Compound & Space group & System & Theory & Result \\
\hline
zinc aluminum oxide ZnAl10O16 & R3m & - & DFT-HSE06 & lattice thermal conductivity in its best direction at 300 K by the Boltzmann equation in HSE06 21.64 W/(m K); rise in the lattice thermal conductivity in HSE06 at 300 K with one isotope of each element 2.56 % \\
fergusonite lutetium niobate & C2/c & - & DFT-HSE06 & lattice thermal conductivity in its best direction at 300 K by the Boltzmann equation in HSE06 5.02 W/(m K) \\
lithium magnesium silicide Li2Mg3Si2 & R3m & - & DFT-HSE06 & lattice thermal conductivity in its best direction at 300 K by the Boltzmann equation in HSE06 3.41 W/(m K); rise in the lattice thermal conductivity in HSE06 at 300 K with one isotope of each element 1.0 % \\
brownmillerite-type In2Sr2O5 & - & - & DFT-HSE06 & lattice thermal conductivity in its best direction at 300 K by the Boltzmann equation in HSE06 2.44 W/(m K) \\
cadmium palladium oxide Cd6PdO8 & Fm-3m & temperature: 300 & DFT-HSE06 & lattice thermal conductivity in its best direction at 300 K by the Boltzmann equation in HSE06 4.69 W/(m K); mean lattice thermal conductivity with one isotope of each element at 300 K by the Boltzmann equation in HSE06 4.74 W/(m K); share of the heat-carrying phonons' scattering that is by four-phonon collisions at 300 K by the Boltzmann equation in HSE06 10.0 %; free path beyond which half of the heat is carried at 300 K by the Boltzmann equation in HSE06 53.5 nm; lattice thermal conductivity along a at 300 K by the Boltzmann equation in HSE06 4.69 W/(m K); lattice thermal conductivity along b at 300 K by the Boltzmann equation in HSE06 4.69 W/(m K) \\